DFT results

Compound & Symmetry & Method & Net moment per formula unit [μB] \\
\hline
orthorhombic MgPd4Au & Cmmm, #65 & DFT (r2SCAN) & 0.00 \\